monoclinic Y4CNS2 in P2/m
functional: DFT-r2SCAN
formation energy per atom: -1.8 eV/atom

orthorhombic Ti6C4P in Cmcm
functional: DFT-r2SCAN
formation energy per atom: -1.1 eV/atom

tetragonal CrPd2Pt9 in P4/mmm
functional: DFT-r2SCAN
formation energy per atom: -0.1 eV/atom

monoclinic MgCdHgZnO4 in Cm
functional: MACE-MPA-0 (machine-learned potential)
formation energy per atom: -1.4 eV/atom

tetragonal La2Zn2AsSbO2 in P4mm
functional: TM
remark: doubtful: it includes the strain energy of another functional's geometry
formation energy per atom: -1.9 eV/atom

orthorhombic Nb2MoGe6 in C222
functional: DFT-r2SCAN
formation energy per atom: -0.2 eV/atom

tetragonal TaNbWAl in P4mm, 1 + 1 superlattice
functional: MS2
remark: doubtful: it includes the strain energy of another functional's geometry
formation energy per atom: -0.1 eV/atom

Zn4NiSe5 in P1
functional: DFT-r2SCAN
formation energy per atom: -0.7 eV/atom

orthorhombic Y2PtAg in Amm2
functional: DFT-r2SCAN
formation energy per atom: -0.8 eV/atom

triclinic C14H28Al4B2Br14N4 in P-1
functional: r²SCAN+rVV10
formation energy per atom: -0.5 eV/atom

InPuSn2Br8 in P-1
functional: r²SCAN+U
formation energy per atom: -1.2 eV/atom

orthorhombic Ta2NbPt3 in Pmma
functional: DFT-r2SCAN
formation energy per atom: -0.7 eV/atom

Ba2NiO4 in I4/mmm
functional: DFT-r2SCAN
formation energy per atom: -2.1 eV/atom

Sr2AuSi3 in Fmmm
functional: DFT-r2SCAN
formation energy per atom: -0.7 eV/atom

Hg3PbTe4 in Pm-3m
functional: MACE-MPA-0 (machine-learned potential)
formation energy per atom: -0.1 eV/atom

orthorhombic CsZn2SnP3 in Ama2
functional: DFT-r2SCAN
formation energy per atom: -0.4 eV/atom